First-principles data

## CaInGe2Te4 (space group R-3m)
DFT (r2SCAN) results
cell volume V (hexagonal axes, 24 atoms): 701.0 Å³

## ZrCu2Cd (space group Fm-3m)
DFT (PBE) results
cell volume V (Z = 4): 262.7 Å³

## monoclinic InGaAl2As2Sb2 (space group Pm, monoclinic)
SevenNet-l3i5 (machine-learned potential) results
cell volume V (8 atoms): 226.8 Å³

## LaNbV2Se5 (space group P4/nbm)
r2SCAN+rVV10 results
cell volume V (18 atoms): 382.7 Å³